At the r2SCAN+SOC level, an Y atom occupying a W lattice site (Y_W) in D019 WIr₃ (1 of 6 replaced) (remark: doubtful: it includes the strain energy of another functional's geometry) shows a substitution energy of -0.7 eV.